DFT results

GGA-PBEsol run on MgTi3Ta2N6 (magnesium titanium tantalum nitride) (C2/m, #12) finished: unit cell volume (Z = 2) = 233.5 Å³
r2SCAN+rVV10 run on C6 Li1 Te2 Y1 (P2_1/m, #11) finished: unit cell volume (Z = 2) = 347.2 Å³
PET-MAD-S 1.6 (machine-learned potential) run on ScZrN (scandium zirconium nitride) (P-6m2, #187) finished: unit cell volume = 94.81 Å³, number of formula units Z = 2
SevenNet-l3i5 (machine-learned potential) run on Ni3Cu6Sn2Bi (P3m1) finished: unit cell volume (12 atoms) = 177.6 Å³
DFT-LDA run on B1 C1 V1 (P-6m2, #187) finished: unit cell volume = 21.86 Å³, number of formula units Z = 1
r2SCAN+rVV10 run on MnCoNi2Te8 (C2/m) (remark: not the ground state) finished: unit cell volume = 567.6 Å³, number of atoms in the cell = 24
optB88-vdW run on C1 Mo2 N1 Ti2 (Imm2, #44) finished: unit cell volume (Z = 2) = 153.2 Å³
r2SCAN+rVV10 run on CsInZr2O6 (cesium indium zirconium oxide) (C2/m, #12) finished: unit cell volume = 680.0 Å³, number of formula units Z = 4
PET-OMat-S (machine-learned potential) run on Mo-Ru-Ni compound Mo2RuNi (I4/mmm, #139) finished: unit cell volume (8 atoms) = 111.6 Å³, volume per atom = 13.95 Å³
GGA-PBEsol run on RbMgAuTe2 (rubidium magnesium gold telluride) (Cmme, #67) finished: unit cell volume = 657.0 Å³, number of atoms in the cell = 20
r2SCAN meta-GGA run on Mg30CdZnO32 (magnesium cadmium zinc oxide) (P4/mmm, #123) finished: unit cell volume (Z = 1) = 604.8 Å³
r2SCANh run on PbNbSe2 (lead niobium selenide) (P-6m2, #187) finished: unit cell volume (Z = 1) = 97.92 Å³
r2SCAN+D3(BJ)-ATM run on hexagonal ditungsten trinitride finished: unit cell volume (Z = 2) = 112.5 Å³
revPBE run on LuFe2O4 (lutetium iron oxide) (R-3m, #166) finished: unit cell volume (hexagonal axes) = 263.8 Å³, number of formula units Z = 3, volume per atom = 12.56 Å³
SCAN run on Li-Zr-Pd-Ga compound LiZrPdGa (F-43m, #216) finished: unit cell volume = 247.4 Å³, number of formula units Z = 4
r2SCAN meta-GGA run on K-Pt-Bi compound K2PtBi (Amm2, #38) finished: unit cell volume (Z = 4) = 529.6 Å³
r2SCAN meta-GGA run on Ni-Au-Sn compound Ni5AuSn6 (R-3, #148) finished: unit cell volume (hexagonal axes) = 644.0 Å³, number of atoms in the cell = 36, volume per atom = 17.89 Å³
HSE06 hybrid DFT run on Ba1 Hf1 O8 P2 (C2/m, #12) finished: unit cell volume (24 atoms) = 362.4 Å³
r2SCAN meta-GGA run on Hf3TaN2 (hafnium tantalum nitride) (Cmcm, #63) finished: unit cell volume = 355.7 Å³, number of formula units Z = 4
DFT-LDA run on Ge2 S5 Sb1 Sc1 (P3m1, #156) finished: unit cell volume = 183.8 Å³, number of atoms in the cell = 9
r2SCAN meta-GGA run on Ag2 Al3 Ni1 Sc2 Zr1 (Amm2, #38) finished: unit cell volume (18 atoms) = 319.9 Å³
HSE06+D3 run on AlSi8S (P-3m1) finished: unit cell volume (Z = 2) = 398.8 Å³
GGA-PBEsol run on indium antimonide (InSb) finished: unit cell volume = 277.6 Å³, number of atoms in the cell = 8
HSE12s run on Hf3TiN4 (hafnium titanium nitride) (I4/mmm, #139) finished: unit cell volume = 176.6 Å³, number of formula units Z = 2
LAK run on rock-salt AlAs (Fm-3m) finished: unit cell volume = 147.4 Å³, number of formula units Z = 4
RPBE+SOC run on Li-Ag-Pb compound Li2AgPb (F-43m, #216) finished: unit cell volume (16 atoms) = 320.8 Å³
r2SCAN+U+rVV10 run on NiNCl2 (C2/m) finished: unit cell volume (16 atoms) = 364.3 Å³
SevenNet-0 (machine-learned potential) run on Ta2Ru3IrCo2 (Pmm2) finished: unit cell volume (8 atoms) = 112.9 Å³
r2SCAN+rVV10 run on CsNaHfF6 (cesium sodium hafnium fluoride) (P6_3mc, #186) finished: unit cell volume (18 atoms) = 353.2 Å³
PBE+D3(BJ) run on Mo1 S2 Ta1 Te2 (Cm, #8) finished: unit cell volume (Z = 4) = 514.2 Å³, volume per atom = 21.43 Å³
rSCAN run on Lu3ZrO (Pm-3m) finished: unit cell volume = 105.1 Å³, number of formula units Z = 1, volume per atom = 21.02 Å³
r2SCAN meta-GGA run on Zr4InN2 (zirconium indium nitride) (P6_3/mmc, #194) finished: unit cell volume (14 atoms) = 239.1 Å³